Simulation summary

According to DFT (r2SCAN), LaSeS in P2_1/c has a volume of the conventional unit cell (Z = 4) of 295.6 Å³. According to PET-MAD-S 1.6 (machine-learned potential), TaWCN in Pmn21 has a volume of the conventional unit cell of 85.62 Å³ and a number of atoms in the cell of 8. According to r2SCAN+rVV10, VSbO2F6 in Amm2 has a volume of the conventional unit cell (20 atoms) of 245.4 Å³. At the PET-OMAD-S (machine-learned potential) level, Pd7InGe2 in I4/mmm shows a volume of the conventional unit cell (20 atoms) of 316.9 Å³ and a volume per atom of 15.85 Å³. According to MACE-MPA-0 (machine-learned potential), Sr2Ni2Si5Ge in Amm2 has a volume of the conventional unit cell (20 atoms) of 355.6 Å³. At the DFT (r2SCAN) level, Hf3ZrGe4Sb4 in I4mm shows a volume of the conventional unit cell of 499.9 Å³, a number of formula units Z of 2 and a volume per atom of 20.83 Å³. According to PET-MAD-S 1.6 (machine-learned potential), Sr2YScPt4Zn2 in C222 has a volume of the conventional unit cell of 440.6 Å³ and a number of formula units Z of 2. According to DFT (r2SCAN), MgCo6Sn6 in P6/mmm has a volume of the conventional unit cell of 205.4 Å³ and a number of formula units Z of 1. According to MACE-MPA-0 (machine-learned potential), hexagonal barium zirconium selenide in P6_3/mmc has a volume of the conventional unit cell (Z = 2) of 295.5 Å³ and a volume per atom of 29.55 Å³. According to DFT-PBE, Mn3AlB2 in P6_3/mmc has a volume of the conventional unit cell of 127.6 Å³ and a number of formula units Z of 2. At the MACE-MPA-0 (machine-learned potential) level, magnesium silicon diphosphide in Pna2_1 shows a volume of the conventional unit cell (16 atoms) of 339.0 Å³. At the HSE12s+SOC level, In3AlN3Sb in Cm shows a volume of the conventional unit cell (16 atoms) of 277.8 Å³. According to MACE-MPA-0 (machine-learned potential), Li2GaAlO4 in I-4 has a volume of the conventional unit cell (16 atoms) of 174.3 Å³. At the DFT (r2SCAN) level, Mg3Pt3Au2Be in P-62m shows a volume of the conventional unit cell of 138.1 Å³ and a number of atoms in the cell of 9. According to PET-OMat-S (machine-learned potential), Rb2PtBrCl2I in Amm2 has a volume of the conventional unit cell of 534.7 Å³ and a number of formula units Z of 2. At the MS2 level, CsKTaCl6 in I-4m2 shows a volume of the conventional unit cell of 525.0 Å³, a number of atoms in the cell of 18 and a volume per atom of 29.16 Å³.